| Crystal | Symmetry | Functional | Remark | E_mix (ref. MgHfRhGa and MgZrRhGa, both F-43m) [meV/atom] |
|---|---|---|---|---|
| Ga2Rh2ZrHfMg2 | P-4m2, tetragonal | HSE06 | doubtful: it includes the strain energy of another functional's geometry | -0.236 |